DFT results

1. LuScAs$_2$O$_8$ (I-4, No. 82): DFT-HSE06 unit-cell volume (24 atoms) 258.6 Å³, volume per atom 10.78 Å³
2. rock-salt indium(III) nitride (Fm-3m, No. 225): DFT-r2SCAN unit-cell volume (8 atoms) 100.9 Å³
3. CsRb3Na2As2 (P3m1): DFT-PBEsol unit-cell volume 288.1 Å³, number of formula units Z 1, volume per atom 36.01 Å³
4. RuNi3Si4 (Pm): GFN1-xTB (tight binding) unit-cell volume 113.2 Å³, number of atoms in the cell 8
5. InGaN2 (Pmn21): DFT-PBEsol unit-cell volume 106.3 Å³, number of formula units Z 2
6. NbSb (P213): PET-OMat-S (machine-learned potential) unit-cell volume (8 atoms) 163.3 Å³, volume per atom 20.41 Å³
7. Al$_2$SiO$_4$(OH)$_2$ (Pnma, No. 62): r²SCAN, at 300 K with vibrations unit-cell volume 361.2 Å³, number of atoms in the cell 44
8. Cs$_6$AgAuO$_2$ (P-6m2, No. 187): SevenNet-0+D3(BJ) (machine-learned potential) unit-cell volume 368.3 Å³, number of formula units Z 1, volume per atom 36.83 Å³